DFT results

HSE06+D3 predicts that tetragonal KTh2S4Cl in I4/mcm has a unit cell volume (Z = 4) of 790.1 Å³ and a volume per atom of 24.69 Å³. r²SCAN+SOC predicts that Ir2RhPt in Pmm2 has a unit cell volume of 57.36 Å³ and a number of formula units Z of 1.